Calculated properties

[r²SCAN+U] Mo4O11Sm4 [Pbam]: Sm 5d electron count per atom (filled states) = 1.2, occupied Sm 5d band centre relative to the VBM = -3.99 eV, Mo 4d electron count per atom (filled states) = 4.4, occupied Mo 4d band centre relative to the VBM = -3.30 eV, O 2p electron count per atom (filled states) = 4.9, occupied O 2p band centre relative to the VBM = -3.95 eV
[r²SCAN] CrNi7 [P4/mmm]: Cr 3d electron count per atom (filled states) = 5.1, DOS-weighted average of E − EF over occupied Cr 3d states = -2.66 eV, Ni 3d electron count per atom (filled states) = 8.8, DOS-weighted average of E − EF over occupied Ni 3d states = -2.28 eV
[r²SCAN] Cd2O8Sn3 [C2/m]: Cd 4d electron count per atom (filled states) = 10, occupied Cd 4d band centre relative to the VBM = -6.04 eV, Sn 5s electron count per atom (filled states) = 0.7, occupied Sn 5s band centre relative to the VBM = -6.08 eV, Sn 5p electron count per atom (filled states) = 0.9, occupied Sn 5p band centre relative to the VBM = -3.42 eV
[r²SCAN+rVV10] AsBi2P [R3m]: Bi 6s electron count per atom (filled states) = 1.9, DOS-weighted average of E − EF over occupied Bi 6s states = -11.13 eV, Bi 6p electron count per atom (filled states) = 2.7, DOS-weighted average of E − EF over occupied Bi 6p states = -3.80 eV, As 4s electron count per atom (filled states) = 1.8, DOS-weighted average of E − EF over occupied As 4s states = -10.90 eV
[r²SCAN] PdPt3Si4Y2 [P-4m2]: Y 4d electron count per atom (filled states) = 2.1, DOS-weighted average of E − EF over occupied Y 4d states = -2.86 eV, Pd 4d electron count per atom (filled states) = 9.3, DOS-weighted average of E − EF over occupied Pd 4d states = -4.01 eV, Pt 5d electron count per atom (filled states) = 8.9, DOS-weighted average of E − EF over occupied Pt 5d states = -4.69 eV
[r²SCAN] AuBaGa2Ni [P4/nmm]: Ba 5p electron count per atom (filled states) = 5.9, DOS-weighted average of E − EF over occupied Ba 5p states = -13.35 eV, Ni 3d electron count per atom (filled states) = 8.9, DOS-weighted average of E − EF over occupied Ni 3d states = -1.64 eV, Au 5d electron count per atom (filled states) = 9.6, DOS-weighted average of E − EF over occupied Au 5d states = -4.92 eV
[r²SCAN+rVV10] BaIrRhSb2 [I-4m2]: Ba 5p electron count per atom (filled states) = 6.0, DOS-weighted average of E − EF over occupied Ba 5p states = -14.25 eV, Rh 4d electron count per atom (filled states) = 8.5, DOS-weighted average of E − EF over occupied Rh 4d states = -2.93 eV, Ir 5d electron count per atom (filled states) = 8.2, DOS-weighted average of E − EF over occupied Ir 5d states = -3.15 eV
[r²SCAN] O6SbScSr2 [C2/m]: O 2p electron count per atom (filled states) = 5.2, occupied O 2p band centre relative to the VBM = -1.84 eV
[r²SCAN+rVV10] C7H5IO [P212121]: C 2p electron count per atom (filled states) = 2.7, occupied C 2p band centre relative to the VBM = -4.85 eV, H 1s electron count per atom (filled states) = 0.7, occupied H 1s band centre relative to the VBM = -5.88 eV, O 2p electron count per atom (filled states) = 4.6, occupied O 2p band centre relative to the VBM = -3.71 eV
[r²SCAN] NbO7P2 [Pca21]: Nb 4d electron count per atom (filled states) = 2.7, occupied Nb 4d band centre relative to the VBM = -5.71 eV, P 3p electron count per atom (filled states) = 0.9, occupied P 3p band centre relative to the VBM = -8.51 eV, O 2p electron count per atom (filled states) = 4.8, occupied O 2p band centre relative to the VBM = -6.34 eV
[r²SCAN] Ge2InLiO6 [C2/c]: In 5s electron count per atom (filled states) = 0.5, occupied In 5s band centre relative to the VBM = -4.81 eV, In 5p electron count per atom (filled states) = 0.7, occupied In 5p band centre relative to the VBM = -3.10 eV, Ge 4s electron count per atom (filled states) = 0.5, occupied Ge 4s band centre relative to the VBM = -7.04 eV
[r²SCAN] B11 AgTi [P4/nmm]: Ti 3d electron count per atom (filled states) = 2.9, DOS-weighted average of E − EF over occupied Ti 3d states = -1.40 eV, Ag 4d electron count per atom (filled states) = 9.8, DOS-weighted average of E − EF over occupied Ag 4d states = -5.15 eV
[r²SCAN] BGa2Ru2Sr [P4/mmm]: B 2p electron count per atom (filled states) = 2.3, DOS-weighted average of E − EF over occupied B 2p states = -3.53 eV
[r²SCAN] CdSeO4·H2O [P21/c]: O 2p electron count per atom (filled states) = 5.0, occupied O 2p band centre relative to the VBM = -2.50 eV
[r²SCAN] GdGeIr [Pnma]: Gd 5d electron count per atom (filled states) = 2.2, DOS-weighted average of E − EF over occupied Gd 5d states = -2.77 eV, Gd 4f electron count per atom (filled states) = 7.1, DOS-weighted average of E − EF over occupied Gd 4f states = -4.99 eV, Ir 5d electron count per atom (filled states) = 8.0, DOS-weighted average of E − EF over occupied Ir 5d states = -2.85 eV
[r²SCAN] Ag3Al4SiSr2 [P-4m2]: Ag 4d electron count per atom (filled states) = 9.8, DOS-weighted average of E − EF over occupied Ag 4d states = -5.56 eV, Al 3p electron count per atom (filled states) = 2.5, DOS-weighted average of E − EF over occupied Al 3p states = -2.66 eV, Si 3p electron count per atom (filled states) = 3.1, DOS-weighted average of E − EF over occupied Si 3p states = -3.42 eV